Task: estimate the r2SCAN result for Ag2Cu3AuI8 (C2).
Answer: average distance from Cu to its 4 nearest neighbors 2.588 Å and average distance from Au to its 4 nearest neighbors 2.747 Å